BaPdS3 in P63/mmc by N12 => volume of the conventional unit cell (10 atoms) 223.3 Å³
HgMg4S5 in Cmc21, no. 36 by r2SCANh => volume of the conventional unit cell 928.4 Å³, number of formula units Z 4, volume per atom 23.21 Å³
Ag2ZrSeTe2 in Cmc21 by HSE06 hybrid DFT => volume of the conventional unit cell (24 atoms) 636.6 Å³, volume per atom 26.53 Å³
CsCl-type TlBr in Pm-3m by r2SCAN meta-GGA => volume of the conventional unit cell (2 atoms) 63.76 Å³
C4Nb3W in P-6m2, no. 187 by BEEF-vdW => volume of the conventional unit cell 90.86 Å³, number of formula units Z 1, volume per atom 11.36 Å³
Ba3MgO4 in R-3c, no. 167 by MACE-MPA-0 (machine-learned potential) => volume of the conventional unit cell (hexagonal axes) 941.8 Å³, number of atoms in the cell 48
AsPSn2 in P4/mmm, no. 123 by GGA-PBE => volume of the conventional unit cell 92.87 Å³, number of formula units Z 1
Co5Ta in Cmmm, no. 65 by GGA-PBEsol => volume of the conventional unit cell (12 atoms) 135.2 Å³
GaGdNi3Y2 in Cmcm, no. 63 by PBE+U => volume of the conventional unit cell 538.7 Å³, number of atoms in the cell 28
C12H8AgN3O3S in P-1, no. 2 by r2SCAN+rVV10 => volume of the conventional unit cell 580.7 Å³, number of formula units Z 2, volume per atom 10.37 Å³
Na2BaSiSe4 in I-42m by SG4 => volume of the conventional unit cell 438.0 Å³, number of formula units Z 2, volume per atom 27.37 Å³
AgCd2Se4Tl in I-4, no. 82 by r2SCAN+rVV10 => volume of the conventional unit cell (Z = 2) 456.8 Å³
Co2Mg3Tb4 in P2/m, no. 10 by r2SCAN meta-GGA => volume of the conventional unit cell (Z = 1) 217.0 Å³
AuMg6Pb2 in P-62m, no. 189 by r2SCAN meta-GGA => volume of the conventional unit cell (9 atoms) 203.4 Å³
Fe2Ni5Pd in Pbam, no. 55 by GGA-PBEsol => volume of the conventional unit cell 179.4 Å³, number of atoms in the cell 16, volume per atom 11.22 Å³
Cd3SeTe2 in Pmm2, no. 25 by GGA-PBEsol => volume of the conventional unit cell 384.7 Å³, number of formula units Z 2
VRuP in Pnma by r2SCAN meta-GGA => volume of the conventional unit cell (Z = 4) 159.0 Å³
PbSiAs2 in R3m by r2SCAN+D3(BJ) => volume of the conventional unit cell (hexagonal axes) 346.6 Å³, number of atoms in the cell 12, volume per atom 28.88 Å³
Cd2CsKP2 in C2/m, no. 12 by r2SCAN meta-GGA => volume of the conventional unit cell (12 atoms) 362.8 Å³
Pd2Pt5Sb in Pbam, no. 55 by r2SCAN meta-GGA => volume of the conventional unit cell 252.0 Å³, number of atoms in the cell 16, volume per atom 15.75 Å³
MgRh2Ta in P4/mmm, no. 123 by GGA-PBEsol => volume of the conventional unit cell (Z = 1) 61.55 Å³, volume per atom 15.39 Å³
ordered Al0.25Ga0.75N in P-43m, no. 215 by GGA-PBEsol => volume of the conventional unit cell (8 atoms) 89.17 Å³, volume per atom 11.15 Å³
sulvanite Cu3VS4 in P-43m by r2SCAN+rVV10 => volume of the conventional unit cell (Z = 1) 152.0 Å³
Na2NiF4 in P21/c by r2SCAN+U => volume of the conventional unit cell (Z = 2) 174.2 Å³